Computed values

r2SCAN meta-GGA predicts that K2LiVO4 (space group C2/m, #12) has a F_vib(50 K) of 62 meV atom⁻¹, a F_vib(100 K) of 60 meV atom⁻¹, a F_vib(200 K) of 47 meV atom⁻¹, a F_vib(298 K) of 26 meV atom⁻¹, a F_vib(600 K) of -75 meV atom⁻¹ and a F_vib(1000 K) of -264 meV atom⁻¹.

r2SCAN meta-GGA gives the (100) surface of BaBiO3 (space group Pm-3m) (ending in half a plane of BiO2 over BaO) an outward relaxation of surface Bi atoms relative to the slab center of -0.12 Å and an outward relaxation of surface O atoms relative to the slab center of -0.56 Å.